{"formula": "Fr5Rb3H8", "sg": "R-3m", "xc": "r2SCAN+rVV10", "mean net atomic charge of Fr from Bader analysis [e]": 0.75, "mean net atomic charge of Rb from Bader analysis [e]": 0.78, "mean net atomic charge of H from Bader analysis [e]": -0.76}
{"formula": "Na3Tm2YO6", "sg": "C2/m, #12", "xc": "r2SCAN meta-GGA", "mean net atomic charge of Na from Bader analysis [e]": 0.86, "mean net atomic charge of Tm from Bader analysis [e]": 2.11, "mean net atomic charge of Y from Bader analysis [e]": 2.15, "mean net atomic charge of O from Bader analysis [e]": -1.49}
{"formula": "SmCo2Si2", "sg": "I4/mmm", "xc": "r2SCAN meta-GGA", "mean net atomic charge of Sm from Bader analysis [e]": 1.56, "mean net atomic charge of Co from Bader analysis [e]": -0.59, "mean net atomic charge of Si from Bader analysis [e]": -0.18}
{"formula": "SrAu10Sn", "sg": "Pmmm, #47", "xc": "r2SCAN meta-GGA", "mean net atomic charge of Sr from Bader analysis [e]": 1.52, "mean net atomic charge of Au from Bader analysis [e]": -0.22, "mean net atomic charge of Sn from Bader analysis [e]": 0.69}
{"formula": "K5AsS4Br2", "sg": "Amm2", "xc": "r2SCAN+rVV10", "mean net atomic charge of K from Bader analysis [e]": 0.83, "mean net atomic charge of As from Bader analysis [e]": 1.23, "mean net atomic charge of S from Bader analysis [e]": -0.93, "mean net atomic charge of Br from Bader analysis [e]": -0.84}
{"formula": "YPdAs", "sg": "P63/mmc, #194", "xc": "r2SCAN meta-GGA", "mean net atomic charge of Y from Bader analysis [e]": 1.82, "mean net atomic charge of Pd from Bader analysis [e]": -0.80, "mean net atomic charge of As from Bader analysis [e]": -1.02}
{"formula": "BaMg11", "sg": "I41/amd, #141", "xc": "r2SCAN meta-GGA", "mean net atomic charge of Ba from Bader analysis [e]": 1.13}
{"formula": "Y4CoAt5", "sg": "C2/m", "xc": "r2SCAN+rVV10", "mean net atomic charge of Y from Bader analysis [e]": 1.56, "mean net atomic charge of Co from Bader analysis [e]": -2.63, "mean net atomic charge of At from Bader analysis [e]": -0.72}
{"formula": "LaNiRuB2", "sg": "I-4m2", "xc": "r2SCAN meta-GGA", "mean net atomic charge of La from Bader analysis [e]": 1.57, "mean net atomic charge of Ni from Bader analysis [e]": -0.11, "mean net atomic charge of Ru from Bader analysis [e]": -0.43, "mean net atomic charge of B from Bader analysis [e]": -0.52}
{"formula": "Sc4Pt2Cu", "sg": "R-3m, #166", "xc": "r2SCAN meta-GGA", "mean net atomic charge of Sc from Bader analysis [e]": 1.56, "mean net atomic charge of Pt from Bader analysis [e]": -2.67, "mean net atomic charge of Cu from Bader analysis [e]": -0.92}
{"formula": "Ca2ZnGa3", "sg": "Cm, #8", "xc": "r2SCAN meta-GGA", "mean net atomic charge of Ca from Bader analysis [e]": 1.34, "mean net atomic charge of Zn from Bader analysis [e]": -0.50, "mean net atomic charge of Ga from Bader analysis [e]": -0.73}
{"formula": "Ti2NbAlB8", "sg": "P6/mmm, #191", "xc": "r2SCAN meta-GGA", "mean net atomic charge of Ti from Bader analysis [e]": 1.52, "mean net atomic charge of Nb from Bader analysis [e]": 1.40, "mean net atomic charge of Al from Bader analysis [e]": 2.36, "mean net atomic charge of B from Bader analysis [e]": -0.85}
{"formula": "MnZn2Ga", "sg": "I4/mmm, #139", "xc": "r2SCAN meta-GGA", "mean net atomic charge of Mn from Bader analysis [e]": 0.41, "mean net atomic charge of Zn from Bader analysis [e]": -0.10, "mean net atomic charge of Ga from Bader analysis [e]": -0.22}
{"formula": "Sr2LuRhO6", "sg": "P21/c", "xc": "r2SCAN meta-GGA", "mean net atomic charge of Sr from Bader analysis [e]": 1.63, "mean net atomic charge of Lu from Bader analysis [e]": 2.16, "mean net atomic charge of Rh from Bader analysis [e]": 1.85, "mean net atomic charge of O from Bader analysis [e]": -1.21}
{"formula": "Na2ZnO2", "sg": "P21/c, #14", "xc": "r2SCAN meta-GGA", "mean net atomic charge of Na from Bader analysis [e]": 0.85, "mean net atomic charge of Zn from Bader analysis [e]": 1.17, "mean net atomic charge of O from Bader analysis [e]": -1.43}
{"formula": "antiperovskite Mg3SbN", "xc": "r2SCAN meta-GGA", "mean net atomic charge of Mg from Bader analysis [e]": 1.66, "mean net atomic charge of Sb from Bader analysis [e]": -2.47, "mean net atomic charge of N from Bader analysis [e]": -2.52}
{"formula": "LaMg4Ag2", "sg": "Cmmm, #65", "xc": "r2SCAN meta-GGA", "mean net atomic charge of La from Bader analysis [e]": 1.51, "mean net atomic charge of Mg from Bader analysis [e]": 0.77, "mean net atomic charge of Ag from Bader analysis [e]": -2.30}
{"formula": "CsRb2CeF6", "sg": "P21/c", "xc": "r2SCAN+U", "mean net atomic charge of Cs from Bader analysis [e]": 0.92, "mean net atomic charge of Rb from Bader analysis [e]": 0.91, "mean net atomic charge of Ce from Bader analysis [e]": 2.29, "mean net atomic charge of F from Bader analysis [e]": -0.84}
{"formula": "Zr2Pd9Au", "sg": "P4/mmm", "xc": "r2SCAN meta-GGA", "mean net atomic charge of Zr from Bader analysis [e]": 1.82, "mean net atomic charge of Pd from Bader analysis [e]": -0.38, "mean net atomic charge of Au from Bader analysis [e]": -0.23}
{"formula": "NiV2S5", "sg": "Cmcm, #63", "xc": "r2SCAN+rVV10", "mean net atomic charge of Ni from Bader analysis [e]": 0.34, "mean net atomic charge of V from Bader analysis [e]": 1.57, "mean net atomic charge of S from Bader analysis [e]": -0.70}
{"formula": "Ti2V", "sg": "Cmmm, #65", "xc": "r2SCAN meta-GGA", "mean net atomic charge of Ti from Bader analysis [e]": 0.38, "mean net atomic charge of V from Bader analysis [e]": -0.76}
{"formula": "La2RhPd3Si4", "sg": "P-4m2", "xc": "r2SCAN meta-GGA", "mean net atomic charge of La from Bader analysis [e]": 1.59, "mean net atomic charge of Rh from Bader analysis [e]": -0.89, "mean net atomic charge of Pd from Bader analysis [e]": -1.06, "mean net atomic charge of Si from Bader analysis [e]": 0.22}
{"formula": "Y2IrPtC", "sg": "P4/mmm, #123", "xc": "r2SCAN meta-GGA", "mean net atomic charge of Y from Bader analysis [e]": 1.84, "mean net atomic charge of Ir from Bader analysis [e]": -0.60, "mean net atomic charge of Pt from Bader analysis [e]": -1.65, "mean net atomic charge of C from Bader analysis [e]": -1.44}
{"formula": "SmMn6Ge6", "sg": "P6/mmm, #191", "xc": "r2SCAN meta-GGA", "mean net atomic charge of Sm from Bader analysis [e]": 1.43, "mean net atomic charge of Mn from Bader analysis [e]": 0.27, "mean net atomic charge of Ge from Bader analysis [e]": -0.51}